DFT results

formula	space group	method	result
Ti3Nb3C4	P-3m1	MACE-MPA-0 (machine-learned potential)	unit cell volume 130.6 Å³; number of formula units Z 1; volume per atom 13.06 Å³
ScOsPdAl	F-43m	r2SCAN	unit cell volume (16 atoms) 244.2 Å³; volume per atom 15.26 Å³
Sc4Te3Se	C2/m	PBEsol	unit cell volume 745.5 Å³; number of formula units Z 4
SrCa3Mg4	P4/mmm	r2SCAN	unit cell volume 261.6 Å³; number of formula units Z 1
calcium pyroniobate (Ca2Nb2O7)	Fd-3m	r2SCAN	unit cell volume (88 atoms) 1136 Å³; volume per atom 12.91 Å³
BiSb3S4Se2	Cm	PET-OMat-S+D3(BJ) (machine-learned potential)	unit cell volume (Z = 2) 505.0 Å³
HfZrV2N4	R3m	r2SCAN	unit cell volume (hexagonal axes) 247.5 Å³; number of formula units Z 3; volume per atom 10.31 Å³
BaIr2Ga2	Fddd	r2SCAN	unit cell volume 863.6 Å³; number of formula units Z 8
Co3Ni2Si10	R-3m	GFN1-xTB (tight binding)	unit cell volume (hexagonal axes) 635.0 Å³; number of formula units Z 3; volume per atom 14.11 Å³
Cs2HgGeTe4	C2/c	r²SCAN+rVV10	unit cell volume (64 atoms) 2625 Å³
Ru4Ge3C	R3	PBE	unit cell volume (hexagonal axes) 337.9 Å³; number of atoms in the cell 24
perovskite strontium stannate	Pnma	HSE06	unit cell volume 263.8 Å³; number of formula units Z 4
tausonite (strontium titanate)	-	optB88-vdW	unit cell volume (5 atoms) 60.83 Å³
Sr4ZnIn	P4/mmm	SG4	unit cell volume 224.7 Å³; number of atoms in the cell 6; volume per atom 37.45 Å³
NaCl-type tin selenide	-	LDA	unit cell volume 203.7 Å³; number of formula units Z 4
AlGaN2	Pmc21	LDA	unit cell volume 85.48 Å³; number of formula units Z 2
Mg2HgI6	P-1	HSE06	unit cell volume (9 atoms) 458.5 Å³
CsO4Br	I41/amd	MACE-MPA-0 (machine-learned potential)	unit cell volume (Z = 4) 523.1 Å³; volume per atom 21.79 Å³
rock-salt lead sulfide	-	WC	unit cell volume 205.4 Å³; number of atoms in the cell 8
Mg4TeO7	R3	PBEsol	unit cell volume (hexagonal axes, Z = 3) 437.0 Å³
Ta2Co	I4/mcm	r2SCAN	unit cell volume (12 atoms) 183.6 Å³
PtGe7SeTe7	Cm	PET-OMat-S (machine-learned potential)	unit cell volume (Z = 2) 865.2 Å³; volume per atom 27.04 Å³
NaLi2Cu(CO3)(PO4)	P21/m	r²SCAN+U	unit cell volume 271.7 Å³; number of atoms in the cell 26; volume per atom 10.45 Å³
GaAl2N3	Cm	PBEsol	unit cell volume (Z = 4) 258.4 Å³; volume per atom 10.77 Å³